Simulation summary

Crystal & Symmetry & Functional & Cell volume (hexagonal axes, 15 atoms) [Å³] \\
\hline
Ni3Au2 & R-3m & PBEsol & 200.4 \\